## FrYCuS3 in Cmcm
r2SCAN+rVV10 results
energy above the ground-state hull: 27 meV/atom
Fermi-level density of states: 0.36 per eV per atom
band-structure Sommerfeld coefficient γ_band: 5.10 mJ/(mol K²)
density: 4.88 g/cm3
energy of formation including the spin-orbit interaction: -1.492 eV/atom

## CSbSc3 in Cmmm
DFT-r2SCAN results
energy above the ground-state hull: 17 meV/atom
cohesive energy Ec: 5.33 eV/atom
Fermi-level density of states: 0.50 per eV per atom
band-structure Sommerfeld coefficient γ_band: 5.90 mJ/(mol K²)
density: 4.72 g/cm3
energy of formation including the spin-orbit interaction: -0.877 eV/atom

## Co9NbSc2 in R-3m
DFT-r2SCAN results
energy above the ground-state hull: 72 meV/atom
cohesive energy Ec: 4.84 eV/atom
Fermi-level density of states: 1.07 per eV per atom
band-structure Sommerfeld coefficient γ_band: 30.4 mJ/(mol K²)
density: 7.63 g/cm3

## ordered Ta3W0.5Mo0.5 in I4/mmm
DFT-r2SCAN results
energy above the ground-state hull: 19 meV/atom
cohesive energy Ec: 7.74 eV/atom
Fermi-level density of states: 1.06 per eV per atom
band-structure Sommerfeld coefficient γ_band: 10.00 mJ/(mol K²)
density: 16.3 g/cm3
energy of formation including the spin-orbit interaction: -0.076 eV/atom

## Ga2MgPd2 in P4/mbm
DFT-r2SCAN results
energy above the ground-state hull: 45 meV/atom
cohesive energy Ec: 3.69 eV/atom
Fermi-level density of states: 0.23 per eV per atom
band-structure Sommerfeld coefficient γ_band: 2.70 mJ/(mol K²)
density: 7.99 g/cm3

## AlPd4SrZn2 in R-3m
DFT-r2SCAN results
energy above the ground-state hull: 91 meV/atom
cohesive energy Ec: 3.74 eV/atom
Fermi-level density of states: 0.48 per eV per atom
band-structure Sommerfeld coefficient γ_band: 9.04 mJ/(mol K²)
density: 7.84 g/cm3

## Pd5AlGe in P4/mmm
DFT-r2SCAN results
energy above the ground-state hull: 17 meV/atom
cohesive energy Ec: 4.59 eV/atom
Fermi-level density of states: 0.26 per eV per atom
band-structure Sommerfeld coefficient γ_band: 4.27 mJ/(mol K²)
density: 9.81 g/cm3

## InNiSe3Ta in P21/m
DFT-r2SCAN results
energy above the ground-state hull: 87 meV/atom
cohesive energy Ec: 4.40 eV/atom
Fermi-level density of states: 0.11 per eV per atom
band-structure Sommerfeld coefficient γ_band: 1.56 mJ/(mol K²)
density: 7.21 g/cm3
energy of formation including the spin-orbit interaction: -0.631 eV/atom

## As4Hf2Ni2Pd2Ti in Pm
DFT-r2SCAN results
energy above the ground-state hull: 13 meV/atom
cohesive energy Ec: 5.02 eV/atom
Fermi-level density of states: 0.09 per eV per atom
band-structure Sommerfeld coefficient γ_band: 2.4 mJ/(mol K²)
density: 9.48 g/cm3
energy of formation including the spin-orbit interaction: -0.796 eV/atom

## Al3Ca4Zn in Pmm2
DFT-r2SCAN results
energy above the ground-state hull: 36 meV/atom
cohesive energy Ec: 2.82 eV/atom
Fermi-level density of states: 0.49 per eV per atom
band-structure Sommerfeld coefficient γ_band: 9.20 mJ/(mol K²)
density: 2.35 g/cm3

## AuLa6Te5 in C2/m
r2SCAN+rVV10 results
energy above the ground-state hull: 0.0 meV/atom
cohesive energy Ec: 5.16 eV/atom
Fermi-level density of states: 0.52 per eV per atom
band-structure Sommerfeld coefficient γ_band: 14.8 mJ/(mol K²)
density: 6.94 g/cm3
energy of formation including the spin-orbit interaction: -1.686 eV/atom

## Ag2Mg3Sr in P6/mmm
DFT-r2SCAN results
energy above the ground-state hull: 19 meV/atom
cohesive energy Ec: 2.30 eV/atom
Fermi-level density of states: 0.48 per eV per atom
band-structure Sommerfeld coefficient γ_band: 6.84 mJ/(mol K²)
density: 4.30 g/cm3

## YMg5Pt in Cmcm
DFT-r2SCAN results
energy above the ground-state hull: 3 meV/atom
cohesive energy Ec: 3.06 eV/atom
Fermi-level density of states: 0.41 per eV per atom
band-structure Sommerfeld coefficient γ_band: 6.79 mJ/(mol K²)
density: 4.38 g/cm3
energy of formation including the spin-orbit interaction: -0.428 eV/atom

## AuGdMg in P-62m
DFT-r2SCAN results
energy above the ground-state hull: 0.0 meV/atom
cohesive energy Ec: 3.74 eV/atom
Fermi-level density of states: 0.69 per eV per atom
band-structure Sommerfeld coefficient γ_band: 4.83 mJ/(mol K²)
density: 9.08 g/cm3
energy of formation including the spin-orbit interaction: -0.723 eV/atom

## O24P7V6 in P21/m
r2SCAN+U results
energy above the ground-state hull: 31 meV/atom
Fermi-level density of states: 0.24 per eV per atom
band-structure Sommerfeld coefficient γ_band: 21.1 mJ/(mol K²)
density: 3.49 g/cm3

## Sc3Zr3In in P63/m
DFT-r2SCAN results
energy above the ground-state hull: 83 meV/atom
cohesive energy Ec: 4.65 eV/atom
Fermi-level density of states: 1.00 per eV per atom
band-structure Sommerfeld coefficient γ_band: 16.45 mJ/(mol K²)
density: 5.28 g/cm3